Computed values

Formula	Space group	Method	Result
La4AgGeO	Cmcm	r2SCAN	La–O nearest-neighbor distance 2.45 Å; La–Ag nearest-neighbor distance 2.97 Å; La–Ge nearest-neighbor distance 2.99 Å
D024 TiPd3	P63/mmc	r2SCAN	nearest-neighbour Pd–Pd distance 2.75 Å; Ti–Pd nearest-neighbor distance 2.75 Å
Ba2SrWO6	No. 14	r2SCAN	W–O nearest-neighbor distance 1.93 Å; Sr–O nearest-neighbor distance 2.43 Å; Ba–O nearest-neighbor distance 2.69 Å
ZrGa3	No. 139	r2SCAN	nearest-neighbour Ga–Ga distance 2.75 Å; Zr–Ga nearest-neighbor distance 2.75 Å
NbCoRhZn	No. 216	r2SCAN	Co–Zn nearest-neighbor distance 2.63 Å; Nb–Co nearest-neighbor distance 2.63 Å; Nb–Rh nearest-neighbor distance 2.63 Å
Cs2NpV3F12	No. 12	r2SCAN+U	V–F nearest-neighbor distance 2.00 Å; Np–F nearest-neighbor distance 2.32 Å; Cs–F nearest-neighbor distance 3.08 Å
Fr2PuO3	No. 36	r2SCAN+rVV10	Pu–O nearest-neighbor distance 2.03 Å; Fr–O nearest-neighbor distance 3.03 Å
Cs2Cu3ZrF12	R-3m	r2SCAN+U	Cu–F nearest-neighbor distance 1.90 Å; Zr–F nearest-neighbor distance 2.02 Å; Cs–F nearest-neighbor distance 3.12 Å
HfNbMo	Imma	r2SCAN	nearest-neighbour Mo–Mo distance 2.67 Å; Nb–Mo nearest-neighbor distance 2.71 Å; Hf–Mo nearest-neighbor distance 3.15 Å
Ba2MgAu4Ga3	No. 115	r2SCAN	Au–Ga nearest-neighbor distance 2.65 Å; Mg–Au nearest-neighbor distance 2.72 Å; Ba–Au nearest-neighbor distance 3.48 Å
LaThNi2	No. 11	r2SCAN	Th–Ni nearest-neighbor distance 2.79 Å; nearest-neighbour Ni–Ni distance 2.80 Å; La–Ni nearest-neighbor distance 2.99 Å
TiTa2Nb2B6	No. 65	r2SCAN	nearest-neighbour B–B distance 1.74 Å; Nb–B nearest-neighbor distance 2.36 Å; Ta–B nearest-neighbor distance 2.39 Å; Ti–B nearest-neighbor distance 2.43 Å
BiAl(BO3)2	No. 5	r2SCAN	B–O nearest-neighbor distance 1.34 Å; Al–O nearest-neighbor distance 1.72 Å; Bi–O nearest-neighbor distance 2.11 Å
Ce2SbBr2	No. 164	r2SCAN+rVV10	Ce–Br nearest-neighbor distance 3.08 Å; Ce–Sb nearest-neighbor distance 3.15 Å
C10H10O4	P-1	r2SCAN+rVV10	H–O nearest-neighbor distance 1.01 Å; C–H nearest-neighbor distance 1.08 Å; C–O nearest-neighbor distance 1.21 Å; nearest-neighbour C–C distance 1.38 Å
CuSc5S4	No. 12	r2SCAN	Cu–Sc nearest-neighbor distance 2.57 Å; Sc–S nearest-neighbor distance 2.60 Å
Mg2IBr3	P-3m1	r2SCAN+rVV10	Mg–Br nearest-neighbor distance 2.69 Å; Mg–I nearest-neighbor distance 2.87 Å
BaCoN3	No. 63	r2SCAN	nearest-neighbour N–N distance 1.20 Å; Co–N nearest-neighbor distance 1.81 Å; Ba–N nearest-neighbor distance 2.91 Å
YRuRhP2	No. 119	r2SCAN	nearest-neighbour P–P distance 2.29 Å; Rh–P nearest-neighbor distance 2.37 Å; Ru–P nearest-neighbor distance 2.37 Å; Y–P nearest-neighbor distance 3.04 Å
Ba6Mn5O15	R32	r2SCAN+U	Mn–O nearest-neighbor distance 1.84 Å; Ba–O nearest-neighbor distance 2.61 Å
La2CoZnTe	No. 123	r2SCAN+rVV10	Co–Zn nearest-neighbor distance 2.32 Å; La–Co nearest-neighbor distance 2.60 Å; La–Te nearest-neighbor distance 3.48 Å
AgBiS2	No. 166	r2SCAN	Ag–S nearest-neighbor distance 2.79 Å; Bi–S nearest-neighbor distance 2.84 Å
La3Ag2Al7	No. 166	r2SCAN	Ag–Al nearest-neighbor distance 2.70 Å; nearest-neighbour Al–Al distance 2.79 Å; La–Ag nearest-neighbor distance 3.29 Å; La–Al nearest-neighbor distance 3.30 Å
BaMnSi3O9	No. 188	r2SCAN+U	Si–O nearest-neighbor distance 1.61 Å; Mn–O nearest-neighbor distance 1.88 Å; Ba–O nearest-neighbor distance 2.76 Å